DFT results

We ran PET-OMAD-S (machine-learned potential) on MgHgSe2 (Pm) and found that its unit cell volume is 109.6 Å³ and its number of atoms in the cell is 4.